{"compound": "titanium manganese silicide Ti2Mn3Si", "space_group": "P63/mmc", "method": "r²SCAN", "density [g/cm³]": 5.92, "cohesive energy [eV/atom]": 4.33, "states at Fermi level [per eV per atom]": 0.60}
{"compound": "alpha-quartz SiO2", "system": "nearest-neighbor Ge_Si–V_O pair", "method": "HSE", "net spin moment (charge 0) [μB]": 0}